Computed values

| crystal | symmetry | theory | static index of refraction (electronic only) | optical permittivity ε_opt | refractive index at 589 nm | birefringence in the long-wavelength limit | birefringence Δn at 589 nm | Abbe number |
|---|---|---|---|---|---|---|---|---|
| orthorhombic BaFe(PO4)(OH) | #19 | r²SCAN+U shifted to the HSE06 gap | 1.75 | 3.07 | 1.77 | 0.007 | 0.008 | 52 |